DFT results

At the DFT-PBEsol level, AsBi₂Mg₄O₁₂P (space group Amm2, No. 38) (remark: doubtful: the cell and its end members may not have kept one structure) shows an excess enthalpy over a mechanical mixture of Cmcm Mg₂BiPO₆ and Cmcm Mg₂BiAsO₆ of 2.871 meV/atom.